DFT results

r²SCAN gives Al1 Hf2 [I4/mcm, no. 140] a centroid of the Hf-projected phonon DOS of 103 cm⁻¹ and a centroid of the Al-projected phonon DOS of 298 cm⁻¹.

r²SCAN predicts that kröhnkite-type Na₂Cd(SO₄)₂·2H₂O has a centroid of the Na-projected phonon DOS of 150 cm⁻¹, a centroid of the Cd-projected phonon DOS of 118 cm⁻¹, a centroid of the H-projected phonon DOS of 1697 cm⁻¹, a centroid of the S-projected phonon DOS of 676 cm⁻¹ and a centroid of the O-projected phonon DOS of 482 cm⁻¹.

r2SCAN+U gives Mn1 O11 P4 [P2₁/c, no. 14] a centroid of the Mn-projected phonon DOS of 192 cm⁻¹, a centroid of the P-projected phonon DOS of 636 cm⁻¹ and a centroid of the O-projected phonon DOS of 528 cm⁻¹.

r2SCAN+rVV10 predicts that Ge1 Sb1 Te3 [R-3, no. 148] has a centroid of the Ge-projected phonon DOS of 183 cm⁻¹, a centroid of the Sb-projected phonon DOS of 90 cm⁻¹ and a centroid of the Te-projected phonon DOS of 91 cm⁻¹.

r²SCAN gives Ag3 Cu1 F7 [Cm, no. 8] an arithmetic mean of the phonon frequencies of 210 cm⁻¹, a Debye temperature from the first moment of the phonon density of states of 402 K, a largest phonon band gap of 13 cm⁻¹, a vibrational energy at 0 K of 39.0 meV/atom and a specific heat at constant volume at 298 K of 0.474 J g⁻¹ K⁻¹.

r²SCAN gives B4 C3 Ni4 Y3 [I4/mmm, no. 139] a centroid of the Y-projected phonon DOS of 173 cm⁻¹, a centroid of the Ni-projected phonon DOS of 219 cm⁻¹, a centroid of the B-projected phonon DOS of 541 cm⁻¹ and a centroid of the C-projected phonon DOS of 564 cm⁻¹.

r²SCAN predicts that perovskite copper selenite has a centroid of the Cu-projected phonon DOS of 188 cm⁻¹, a centroid of the Se-projected phonon DOS of 258 cm⁻¹ and a centroid of the O-projected phonon DOS of 437 cm⁻¹.

r²SCAN predicts that Cl5 Dy3 S2 [Pnma, no. 62] has a centroid of the Dy-projected phonon DOS of 104 cm⁻¹, a centroid of the S-projected phonon DOS of 254 cm⁻¹ and a centroid of the Cl-projected phonon DOS of 167 cm⁻¹.